Calculated properties

r²SCAN run on Y₃Ru₂Hg (space group #123) finished: yttrium 4d density of states at the Fermi energy per eV per yttrium atom = 0.49, ruthenium 4d density of states at the Fermi energy per eV per ruthenium atom = 0.46, mercury 5d density of states at the Fermi energy per eV per mercury atom = 0.024
r²SCAN+rVV10 run on a-In₁₅Ge₂₃Sb₂₄Te₃₈ (remark: a learned potential made the glass; this method failed its lab check; its conductivities tend to be low) finished: thermal conductivity (Allen-Feldman, 600 K) = 0.164 W/mK
Boltzmann equation in r²SCAN run on Ag₂MgGeO₄ (space group #7), temperature: 300 finished: average κ_L (r2SCAN, 300 K) = 0.75 W/mK, smallest eigenvalue of the κ_L tensor at 300 K (r2SCAN-BTE) = 0.66 W/mK, ratio of largest to smallest principal lattice thermal conductivity at 300 K from the phonon Boltzmann equation at the r²SCAN level = 1.24, mean relative phonon linewidth at 300 K (r2SCAN) = 7.7 %, ratio of coherence conductivity κ_c to total lattice thermal conductivity κ_L at 300 K (BTE with the r2SCAN functional) = 49.41 %
r²SCAN run on Cu8Ga (space group I4/mmm) finished: plasma frequency ω_p = 8.04 eV, rms electron group velocity at E_F = 10.1 ×10⁵ m/s, ρλ = 7.93 ×10⁻¹⁶ Ω m², lowest Drude plasma frequency = 7.90 eV, largest intraband plasma frequency = 8.33 eV, resistivity scaling figure of merit ρλ for the best axis = 7.30 ×10⁻¹⁶ Ω m²
HSE06 run on ThTeF₂ (space group #59) (remark: without LO-TO splitting) finished: highest Γ-point phonon frequency = 384 1/cm
r²SCAN run on La₄Ru (space group #141) finished: C11 = 60.9 GPa, C12 = 25.9 GPa, C13 = 20.4 GPa, C33 = 37.7 GPa, C44 = 16.2 GPa, C66 = 16.1 GPa
r²SCAN run on BaPdSn(100) surface (space group #14), outermost layer Ba, subsurface Sn finished: work function φ = 2.65 eV
r²SCAN+rVV10 with HSE06 band edges run on Ag₂GeTe₂S (space group #36), Al_Ge, at the chemical potential limit most favorable to the defect finished: energy of defect formation with the Fermi level at the gap centre = 0.68 eV
r²SCAN+rVV10 run on Bi₃AsS₆ (space group #11) finished: formation energy = -0.31 eV per atom
r²SCAN run on ZrNi5B2 (space group Immm) finished: D(E_F) = 0.39 per eV per atom
r²SCAN run on SrCaTi₂Ge₂O₁₀ (space group #4) finished: C44 = 32.0 GPa, C55 = 77.9 GPa, C66 = 55.0 GPa, C15 = 48.2 GPa, C25 = 11.5 GPa, C35 = 5.2 GPa
r²SCAN run on Ni₃Ir₇ (space group #12) finished: C46 = 2.7 GPa
r²SCAN+SOC run on Ni2Rh5Pt2 (space group C2/m) finished: μ_orb of Ni (spins ∥ b) = 0.048 μB
r²SCAN run on Pa₆NpN₁₂ (space group #148) finished: abs(m_spin) on Np (SOC) = 0.97 μB
r²SCAN run on Zn2Al3 (space group P-3m1) finished: DOS within ~0.2 eV of E_F = 0.359 states/eV per atom
r²SCAN+rVV10 run on TiB(001)/Ru(101̄0) finished: separation work = 5.40 J/m^2, closest atomic contact across the interface = 2.12 Å, work function of the film minus that of the substrate = -1.22 eV
r²SCAN+rVV10 run on Ca₂HgAsP (space group #36) finished: magnetic moment = 0.00 μB/atom
PBE0 run on α-Al₂O₃ (space group #167), Ca_Al-La_Al complex (remark: the host may rearrange around Ca_Al–La_Al(+1)) finished: E(2+/+) - E_VBM = 0.77 eV, E(+/0) - E_VBM = 1.10 eV
r²SCAN run on NbMo14Al (space group Cmmm) finished: real part of the dielectric function at 633 nm = -2.9, ε″(633 nm) = 31
r²SCAN run on Sr₃Nb₄O₁₂ (space group #204) finished: absorption cross section per particle volume (C_abs/V) for a small sphere immersed in water, 400 to 700 nm = 1.5 μm²/μm³, absorption cross section per particle volume (C_abs/V) for a small sphere immersed in water, 700 to 1350 nm = 42 μm²/μm³
r²SCAN run on Y4Cu6MnS10 (space group P-1) finished: K/G = 2.24, longitudinal speed of sound = 5.38 km s⁻¹, transverse sound velocity = 2.85 km s⁻¹, mean sound velocity v_m = 3.18 km s⁻¹, characteristic Debye temperature Θ = 363 K, glass limit of κ_lat = 0.90 W/mK
HSE06 run on Lu₃Y₁₃O₂₄ (space group #1) finished: calculated bandgap = 5.54 eV
r²SCAN+U run on Y2MgVO6 (space group P21/c) finished: volume = 11.1 A^3/atom
r²SCAN run on Rb₂In₂As₂O₇ (space group #164) finished: energy spacing of the two uppermost valence bands = 0.00 eV